Computed values

[r²SCAN] Al₄C₂Sn in R3m: unit cell volume (hexagonal axes) = 322.9 Å³, number of atoms in the cell = 21
[GAM] Y4Cu3AgSn2 in Cm (remark: doubtful: it relaxed to a cell whose proportions differ from the given one's by over 8%): unit cell volume = 452.4 Å³, number of atoms in the cell = 20
[r2SCAN+rVV10] ScTiN₂ in P4/nmm: volume of the conventional unit cell (Z = 2) = 82.48 Å³, volume per atom = 10.31 Å³
[r²SCAN] CsMg₄P₂As in P4/mmm: unit-cell volume (Z = 1) = 207.6 Å³, volume per atom = 25.95 Å³
[r²SCAN] RhP2O7 in P21: unit-cell volume (Z = 2) = 252.8 Å³
[vdW-DF3-opt2] Al3N2P in P3m1: unit cell volume (Z = 2) = 161.0 Å³
[r²SCAN] FeNbTe3 in P21/m: unit cell volume (10 atoms) = 283.4 Å³
[SevenNet-l3i5 (machine-learned potential)] Ga₂NSb in P4̄m2 (remark: doubtful: it relaxed to a cell whose proportions differ from the given one's by over 8%): unit-cell volume = 75.23 Å³, number of formula units Z = 1
[PBEsol] CrB-type vanadium monoboride in Cmcm: cell volume = 70.82 Å³, number of formula units Z = 4
[PBEsol] MgZn₃O₄ in Cmc2₁: cell volume V = 377.7 Å³, number of formula units Z = 4
[r2SCAN+rVV10] MgCuP in Pnma: unit cell volume = 174.6 Å³, number of formula units Z = 4
[r²SCAN] MgLa2Co2 in P4/mbm: unit cell volume = 223.0 Å³, number of formula units Z = 2
[r2SCANh] RbLuW₂O₈ in Pbcn: conventional cell volume = 767.5 Å³, number of atoms in the cell = 48
[r2SCAN+rVV10] PdSbAs in P2₁3: unit cell volume = 244.6 Å³, number of atoms in the cell = 12
[r²SCAN] Cd₄MgS₄Te in Imm2: cell volume V (20 atoms) = 531.4 Å³
[r2SCANh] double perovskite cesium sodium scandium chloride: unit-cell volume = 1157 Å³, number of atoms in the cell = 40